{"compound": "Pb2CaCl6", "space_group": "I4/mmm", "method": "GGA-PBE", "unit-cell volume [Å³]": 549.5, "number of atoms in the cell": 18}
{"compound": "Rb4Sr4AsPBi2", "space_group": "I4mm", "method": "r²SCAN", "unit-cell volume (24 atoms) [Å³]": 1036}
{"compound": "Tl6WO12", "space_group": "R-3", "method": "HSE06", "unit cell volume (hexagonal axes) [Å³]": 767.2, "number of atoms in the cell": 57, "volume per atom [Å³]": 13.46}
{"compound": "SrGa2Sb2", "space_group": "R-3m", "method": "r2SCAN+rVV10", "conventional cell volume (hexagonal axes) [Å³]": 436.2, "number of formula units Z": 3}
{"compound": "Al7As4Sb3", "space_group": "R3", "method": "HSE06", "volume of the conventional unit cell (hexagonal axes) [Å³]": 1069, "number of formula units Z": 3}
{"compound": "CrB-type TaB", "method": "HSE06", "unit cell volume [Å³]": 89.49, "number of atoms in the cell": 8}
{"compound": "Nb2Mo4Zn3C3", "space_group": "C2/c", "method": "r²SCAN", "volume of the conventional unit cell [Å³]": 649.4, "number of atoms in the cell": 48, "volume per atom [Å³]": 13.53}
{"compound": "Sn4PbSTe4", "space_group": "R3m", "method": "SevenNet-0 (machine-learned potential)", "conventional cell volume (hexagonal axes, 30 atoms) [Å³]": 951.6, "volume per atom [Å³]": 31.72}
{"compound": "LaBiO3", "space_group": "Pnma", "method": "MACE-MPA-0 (machine-learned potential)", "cell volume V (Z = 4) [Å³]": 348.4}
{"compound": "La16Pd31SnB32C16", "space_group": "I-42m", "method": "r²SCAN", "unit cell volume (Z = 2) [Å³]": 2600}
{"compound": "CaSi(BO3)2", "space_group": "R-3", "method": "r²SCAN", "cell volume V (hexagonal axes) [Å³]": 282.6, "number of atoms in the cell": 30, "volume per atom [Å³]": 9.420}
{"compound": "Hf3ZrO8", "space_group": "Amm2", "method": "SevenNet-0+D3(BJ) (machine-learned potential)", "volume of the conventional unit cell [Å³]": 267.0, "number of formula units Z": 2, "volume per atom [Å³]": 11.13}
{"compound": "TaCu5", "space_group": "P-62m", "method": "EAM (force field)", "unit cell volume (Z = 1) [Å³]": 74.18}
{"compound": "YInSc4Ga2N8", "space_group": "C222", "method": "PET-OMAD-S (machine-learned potential)", "volume of the conventional unit cell (32 atoms) [Å³]": 365.4}
{"compound": "Ca2BrClF2", "space_group": "P4mm", "method": "vdW-DF-cx", "unit-cell volume (6 atoms) [Å³]": 108.8}
{"compound": "ScCuSn", "space_group": "F-43m", "method": "r²SCAN", "volume of the unit cell [Å³]": 238.0, "number of formula units Z": 4}
{"compound": "K2NaAsCl6", "space_group": "Fm-3m", "method": "PET-MAD-S 1.6+D3(BJ) (machine-learned potential)", "unit cell volume (40 atoms) [Å³]": 1071}
{"compound": "Mg3ZnSe4", "space_group": "R-3m", "method": "PET-MAD-S 1.6 (machine-learned potential)", "unit cell volume (hexagonal axes) [Å³]": 483.1, "number of formula units Z": 3, "volume per atom [Å³]": 20.13}
{"compound": "Mg2CdZnTe4", "space_group": "P3m1", "method": "PET-OMAD-S+D3(BJ) (machine-learned potential)", "cell volume (8 atoms) [Å³]": 247.6, "volume per atom [Å³]": 30.95}
{"compound": "MnNb2Te6", "space_group": "C2/m", "method": "r²SCAN", "cell volume V [Å³]": 501.3, "number of atoms in the cell": 18, "volume per atom [Å³]": 27.85}
{"compound": "Ba4CaTe5", "space_group": "R-3m", "method": "r²SCAN", "unit cell volume (hexagonal axes, 30 atoms) [Å³]": 1247, "volume per atom [Å³]": 41.57}
{"compound": "BiNiO3", "space_group": "R3c", "method": "r2SCAN+U+rVV10", "unit cell volume (hexagonal axes) [Å³]": 341.7, "number of atoms in the cell": 30, "volume per atom [Å³]": 11.39}
{"compound": "Ti6MnCo", "space_group": "Fmmm", "method": "GGA-PBEsol", "unit cell volume (32 atoms) [Å³]": 463.5}
{"compound": "BaCd2N2", "space_group": "P-3m1", "method": "r2SCAN+rVV10", "volume of the conventional unit cell (Z = 1) [Å³]": 88.18, "volume per atom [Å³]": 17.64}